Computed values

We ran r2SCAN on the Sc-Pd-Sn compound ScPd₃Sn (space group Cmcm) and found that its closest Pd–Sn contact distance is 2.72 Å and its closest Sc–Pd contact distance is 2.73 Å.

When ZrNbCu₂Ge₄ (zirconium niobium copper germanide) (space group P4mm) is calculated with r2SCAN, the closest Cu–Ge contact distance is 2.46 Å, the first-neighbor distance r(Ge–Ge) is 2.63 Å, the closest Nb–Ge contact distance is 2.75 Å and the closest Zr–Ge contact distance is 2.77 Å.